With r2SCAN meta-GGA, we obtain for SrHfGeO$_5$ in C2/c, No. 15 a magnetic moment per formula unit of 0.00 μB.

With r2SCAN+rVV10, we obtain for Rb2PuS3 in C2/m a magnetic moment per formula unit of 4.00 μB.

With r2SCAN meta-GGA, we obtain for Sc$_3$Se$_4$ in Cmmm, No. 65 a magnetic moment per formula unit of 0.00 μB.

With r2SCAN meta-GGA, we obtain for FePd$_7$ in Fm$\bar{3}$m, No. 225 a magnetic moment per formula unit of 6.01 μB.